monolayer MoTe2 on TaC(100) by r2SCAN+rVV10 → unrelaxed work of adhesion 0.864 J/m^2, sheet-to-surface distance 3.042 Å, contact work function 3.630 eV